[r2SCAN+U] hexagonal strontium manganite (P6_3/mmc): unit cell volume (20 atoms) = 233.4 Å³
[r²SCAN] AlZn2Ca (Cmcm): volume of the unit cell (16 atoms) = 309.4 Å³
[PBEsol] eta2-AlCu (C2/m): cell volume V (20 atoms) = 272.7 Å³
[PBEsol] Ta2Mg4S9 (P-3c1): volume of the conventional unit cell = 589.9 Å³, number of formula units Z = 2
[r²SCAN] Mo3WZr2 (R-3m): unit cell volume (hexagonal axes) = 330.5 Å³, number of formula units Z = 3
[r²SCAN] Ge10O17 (P1): unit cell volume = 300.8 Å³, number of atoms in the cell = 27, volume per atom = 11.14 Å³
[r²SCAN] FeMn3Hf2 (R-3m): volume of the unit cell (hexagonal axes) = 258.0 Å³, number of atoms in the cell = 18
[PET-OMAD-S (machine-learned potential)] ordered Ta1.5Nb0.5VC3 (P3m1): cell volume V = 122.9 Å³, number of atoms in the cell = 12
[LDA] zincblende iron mononitride (F-43m): conventional cell volume = 71.08 Å³, number of atoms in the cell = 8, volume per atom = 8.884 Å³
[r²SCAN] Co2NiB (Pnma): conventional cell volume (Z = 4) = 148.2 Å³, volume per atom = 9.260 Å³
[PBE+U] MnY2AsO7 (Imma): unit-cell volume (Z = 4) = 515.7 Å³
[r²SCAN] Ti3B4C2 (R-3m): conventional cell volume (hexagonal axes) = 247.1 Å³, number of atoms in the cell = 27, volume per atom = 9.150 Å³
[PBEsol] InPdCa2N (P4/mmm): cell volume (Z = 1) = 96.50 Å³
[r2SCAN+rVV10] NiSO4 (nickel sulphate) (Cmcm): cell volume (24 atoms) = 250.8 Å³, volume per atom = 10.45 Å³
[r²SCAN] Al2In3N3Sb2 (Imm2): unit cell volume = 392.1 Å³, number of formula units Z = 2, volume per atom = 19.60 Å³
[PW91] Al8Co4Hf (I4/mmm): unit cell volume = 358.6 Å³, number of formula units Z = 2, volume per atom = 13.79 Å³
[r2SCAN+D3(BJ)] 2H-niobium ditelluride (P6_3/mmc): unit cell volume = 163.2 Å³, number of formula units Z = 2
[PET-OMAD-S (machine-learned potential)] WS3 (tungsten trisulphide) (P-42_1m): unit cell volume (Z = 4) = 399.5 Å³, volume per atom = 24.97 Å³
[r²SCAN] Fe3Co4Al (P4/mmm): volume of the unit cell (Z = 1) = 91.28 Å³
[PET-OMAD-S (machine-learned potential)] ZnRu4Ni2Hf (Amm2): unit cell volume (16 atoms) = 215.2 Å³
[r²SCAN] Al2W2SO7 (Imm2): conventional cell volume = 268.8 Å³, number of formula units Z = 2, volume per atom = 11.20 Å³
[r²SCAN] Li3TaO4 (lithium orthotantalate) (I-43m): unit-cell volume (Z = 8) = 593.7 Å³
[r²SCAN] Ni5CuZn2N (P4/mmm): conventional cell volume = 96.03 Å³, number of atoms in the cell = 9, volume per atom = 10.67 Å³
[r²SCAN] U5C2PS2 (R-3m): unit cell volume (hexagonal axes, Z = 3) = 585.9 Å³